Simulation summary

1. AlSiTe₃ (space group #162): HSEsol formation energy per atom -0.36 eV per atom
2. ScHCl (space group R-3m): r²SCAN formation energy per atom -1.56 eV per atom
3. BaSrHfGeO₆ (space group #216): HSE formation energy per atom -2.86 eV per atom
4. InBNSb (space group #160): DFT-LDA formation energy per atom -0.01 eV per atom